At the GGA-PBEsol level, cubic aluminium trifluoride shows a cell volume V of 46.97 Å³ and a number of atoms in the cell of 4.
At the GGA-PBEsol level, rhombohedral magnesium monosulfide (MgS) in R3m, no. 160 shows a volume of the unit cell (hexagonal axes, Z = 9) of 406.1 Å³.
According to r²SCAN, monoclinic CdZn<sub>2</sub>Te<sub>3</sub> in Cc, no. 9 has a volume of the unit cell of 734.6 Å³ and a number of formula units Z of 4.
According to GGA-PBE, monoclinic Cd<sub>2</sub>Zn<sub>2</sub>S<sub>3</sub>Se in Pm, no. 6 has a volume of the conventional unit cell of 190.2 Å³ and a number of atoms in the cell of 8.
At the MACE-MPA-0 (machine-learned potential) level, ZrPdAg in P63/mmc shows a conventional cell volume of 111.3 Å³, a number of atoms in the cell of 6 and a volume per atom of 18.55 Å³.
According to PBEsol+D3(BJ), tetragonal CaB<sub>2</sub>C<sub>2</sub> in I4/mcm, no. 140 has a unit cell volume of 201.7 Å³, a number of formula units Z of 4 and a volume per atom of 10.09 Å³.
According to r²SCAN, cubic PtSi<sub>3</sub> in Im-3, no. 204 has a unit cell volume (32 atoms) of 582.1 Å³.
At the PET-OMat-S (machine-learned potential) level, monoclinic Ti<sub>2</sub>WN<sub>3</sub> in C2/m, no. 12 shows a unit cell volume of 117.7 Å³ and a number of atoms in the cell of 12.
At the r2SCAN+SOC level, orthorhombic Cs<sub>2</sub>AgF<sub>3</sub> in Immm, no. 71 shows a unit cell volume of 267.0 Å³ and a number of formula units Z of 2.
According to r²SCAN, Zr3AlN in Cmcm has a volume of the conventional unit cell of 349.8 Å³ and a number of formula units Z of 4.
According to r²SCAN, orthorhombic Hf<sub>2</sub>NiB<sub>2</sub> in Cmmm, no. 65 has a unit cell volume (10 atoms) of 123.3 Å³.
At the HSE06+D3 level, monoclinic MnSnVO<sub>6</sub> in P2/c, no. 13 shows a unit cell volume (Z = 4) of 375.1 Å³ and a volume per atom of 10.42 Å³.
According to r²SCAN, trigonal HgSnSe in P3m1, no. 156 has a unit-cell volume (Z = 1) of 86.87 Å³.
According to r2SCAN+D3(BJ), Y2In2SeS5 in Cm has a cell volume of 516.9 Å³ and a number of formula units Z of 2.
At the PET-MAD-S 1.6 (machine-learned potential) level, monoclinic KBiO<sub>2</sub> in C2/c, no. 15 shows a unit-cell volume of 306.3 Å³ and a number of atoms in the cell of 16.
According to PET-OMAD-S (machine-learned potential), rhombohedral NiPt<sub>2</sub>Te<sub>6</sub> in R-3, no. 148 has a conventional cell volume (hexagonal axes) of 634.2 Å³, a number of formula units Z of 3 and a volume per atom of 23.49 Å³.
At the GGA-PBE level, monoclinic W<sub>6</sub>Mn<sub>11</sub>B<sub>5</sub> in C2/m, no. 12 shows a unit cell volume of 492.4 Å³, a number of formula units Z of 2 and a volume per atom of 11.19 Å³.
According to r²SCAN, tetragonal CdSc<sub>2</sub>Ni in P4/mmm, no. 123 has a cell volume of 75.02 Å³ and a number of formula units Z of 1.
At the HSE level, Sr2NF in Fd-3m shows a cell volume (64 atoms) of 1211 Å³.
At the r²SCAN level, tetragonal SrInGe in P4/nmm, no. 129 shows a volume of the unit cell of 170.8 Å³ and a number of formula units Z of 2.
At the r2SCAN+rVV10 level, tetragonal Cs<sub>2</sub>PdBr<sub>5</sub> in I4/mmm, no. 139 shows a cell volume (32 atoms) of 1168 Å³.
According to MACE-MPA-0 (machine-learned potential), cubic CsLi<sub>3</sub>Ta<sub>4</sub>O<sub>12</sub> in Im-3, no. 204 has a unit cell volume (40 atoms) of 477.3 Å³.
According to r²SCAN, hexagonal Na<sub>6</sub>WN<sub>4</sub> in P6<sub>3</sub>mc, no. 186 has a volume of the unit cell of 322.3 Å³, a number of formula units Z of 2 and a volume per atom of 14.65 Å³.
According to optB86b-vdW, orthorhombic bismuthyl iodate (BiO(IO<sub>3</sub>)) in Pca2<sub>1</sub>, no. 29 has a unit-cell volume of 356.9 Å³ and a number of atoms in the cell of 24.